Calculated properties

| crystal | symmetry | functional | energy above hull [meV/atom] | density [g/cm³] |
|---|---|---|---|---|
| Rb2WOCl5 | I4mm | r²SCAN+U+rVV10 | 0.0 | 3.86 |